With LDA, we obtain for monoclinic Al2CaO4 (P21/m) (remark: doubtful: it includes the strain energy of another functional's geometry) a formation energy of -3.41 eV/atom. In experiments on Al2CaO4 (monoclinic, P21/c), the formation enthalpy is -2323 kJ/mol, or -3.439 eV/atom.
With r2SCAN+U, we obtain for rhombohedral MnSiB2O6 (R-3) (temp. 600 K) a lattice contribution to the thermal conductivity parallel to a of 8.6 W m⁻¹ K⁻¹, a lattice thermal conductivity along the b axis of 8.6 W m⁻¹ K⁻¹ and a phonon thermal conductivity parallel to c of 4.7 W m⁻¹ K⁻¹.
With r2SCAN, we obtain for MgHfPd (P4/nmm) a bulk resistivity times mean free path along the axis where the product is largest of 15.5 ×10⁻¹⁶ Ω m².
With r2SCAN with spin–orbit coupling, we obtain for Ag2Ga2Te3Se (C2) (remark: The undoped crystal's own electrons and holes change the coefficient by 10 μV/K or more up to 10¹⁸ per cm³ at 900 K, and the second set's often at heavier doping and lower temperature too. Those values hang on the gap, and on giving electrons and holes the same relaxation time. r2SCAN usually makes a gap too narrow. HSE06 gives these bands a gap of 1.11 eV) a Seebeck coefficient along the most conductive principal axis at 600 K without doping of -364 μV/K, a Seebeck coefficient along the most conductive principal axis at 900 K without doping of -271 μV/K, a Seebeck coefficient S of the undoped material at 600 K along the axis of second-highest conductivity of -391 μV/K, a Seebeck coefficient S of the undoped material at 900 K along the axis of second-highest conductivity of -252 μV/K, an intrinsic thermopower along the third most conductive direction at 600 K of -402 μV/K and an intrinsic thermopower along the third most conductive direction at 900 K of -269 μV/K.
Calculations on cubic AgTbFr2Br6 (Fm-3m) with r2SCAN+rVV10 (remark: 4f levels left out) yield an energy above the ground-state hull of 0.0 meV per atom, a mass per unit volume of 5.63 g/cm3 and a formation enthalpy with spin-orbit coupling of -1.799 eV/atom.
Calculations on W3Mo (Pm-3n) with r2SCAN yield an average volume per atom of 16.1 Å³/atom.
With HSE06, we obtain for monoclinic PuBiK2S4 (P2/m) a calculated direct gap E_g^dir of 2.52 eV.
With r2SCAN, we obtain for tetragonal Zr2HfGeO8 (P-42m) (remark: without LO-TO splitting) a highest optical phonon frequency at Γ of 757 cm-1.
Calculations on tetragonal SnNi2U2 (P4/mbm) with r2SCAN+SOC yield a net magnetic moment μ of 0.41 Bohr magnetons per atom.
With PBEsol, we obtain for rhombohedral RuLiCl6 (R-3) (remark: not the ground state) a polycrystalline shear modulus in the Voigt-Reuss-Hill approximation of 10.93 GPa, a modulus of elasticity (Hill average) of 27.11 GPa, a second-order elastic constant C11 of 30.62 GPa, a second-order elastic constant C12 of 8.94 GPa, a second-order elastic constant C13 of 10.24 GPa and a second-order elastic constant C33 of 37.52 GPa.
With r2SCAN and HSE06, we obtain for olivine Fe2GeS4 a maximum polar LO phonon wavenumber of 430 cm-1.
With r2SCAN, we obtain for tetragonal Mn5Ta4Ti (P4/mmm) a bulk elastic modulus of 232 GPa.